First-principles data

Q: What does AMSET without the carriers' screening of phonons (r2SCAN's bands fitted to HSE06's, with spin-orbit coupling) give for orthorhombic Cu2 Se1 Si1 Te2 (Cmc21, orthorhombic)?
A: The ratio of POP to total scattering rate for electrons in the pristine crystal at T = 600 K is 61 %, the best-to-worst-axis S²σ ratio at 600 K from AMSET, at the electron concentration that maximizes the best-axis S²σ is 1.7, the (S²σ)_max along the best-performing axis (n-type, T = 600 K, AMSET) is 25.8 μW/(cm K²), the AMSET n-type conductivity at 600 K for n = 10¹⁹ cm⁻³ is 73 S/cm and the AMSET-calculated mobility at 600 K for an electron concentration of 10¹⁹ cm⁻³ is 46 cm² V⁻¹ s⁻¹.